Calculated properties

phonons alone in r2SCAN, at 300 K gives Zr4C3N (R-3m) (spin-orbit: if heavy) an intrinsic (phonon-limited) resistivity ρ_e-ph at room temperature (r²SCAN plus SOC correction, if any) of 13.71 μΩ·cm and a r2SCAN electron mean free path at room temperature, including any spin-orbit correction of 16.9 nm.